MgCd7O8 [P3m1], interstitial H, in the growth that favours it most; r2SCAN with HSE06 band edges; E_form at the VBM (q = +1) -1.26 eV
monoclinic Tl₂TeO₃ [P2₁/c, no. 14], H in an interstitial position (Hᵢ), at the allowed chemical potentials that minimize its formation energy; r2SCAN+rVV10 with HSE06 band edges; E_form at the VBM (q = +1) -0.98 eV; E_form at the VBM (q = -1) 3.83 eV
BaMo4O8(PO4)2 [I-42m], K on Ba's site, in the growth that favours it most; r2SCAN with HSE06 band edges (remark: further charges may be stable); E_form at the VBM (q = 0) 0.46 eV; E_form at the VBM (q = -1) 1.94 eV
monoclinic CsPbAsO₄ [P2₁/m, no. 11], Mo replacing As (Mo_As), at the allowed chemical potentials that minimize its formation energy; r2SCAN with HSE06 band edges (remark: further charges may be stable); E_form at the VBM (q = +1) -1.85 eV; E_form at the VBM (q = 0) 1.87 eV; E_form at the VBM (q = -1) 5.64 eV; E_form at the VBM (q = -2) 10.04 eV
tetragonal AgGa₃As₂Se₂ [P4̄m2, no. 115], C replacing As (C_As), at the allowed chemical potentials that minimize its formation energy; r2SCAN with HSE06 band edges; E_form at the VBM (q = 0) 2.45 eV; E_form at the VBM (q = -1) 2.50 eV
delafossite CuAlO₂ [R3̄m, no. 166], Al-on-Cu antisite defect (Al_Cu), at the allowed chemical potentials that minimize its formation energy; r2SCAN with HSE06 band edges; E_form at the VBM (q = +2) 2.60 eV; E_form at the VBM (q = +1) 3.67 eV; E_form at the VBM (q = 0) 5.49 eV; E_form at the VBM (q = -1) 8.55 eV; E_form at the VBM (q = -2) 12.12 eV
orthorhombic LiCa₇Ge₃H₃ [Pnma, no. 62], Mg replacing Li (Mg_Li), at the allowed chemical potentials that minimize its formation energy; r2SCAN with HSE06 band edges; E_form at the VBM (q = +1) -0.10 eV; E_form at the VBM (q = 0) 1.13 eV
monoclinic barium strontium arsenide (Ba₂Sr₃As₄) [P2₁/c, no. 14], As vacancy (V_As), 4e position (0.0, 0.11, 0.61), grown under conditions most conducive to this defect; r2SCAN+rVV10 with HSE06 band edges (remark: further charges may be stable); E_form at the VBM (q = +1) -0.02 eV